{"compound": "InGaAs2(001) covered by AuCu", "method": "r2SCAN with HSE06 band edges", "remark": "this method failed its lab check", "n-type barrier height [eV]": 0.04, "p-type barrier height [eV]": 0.48}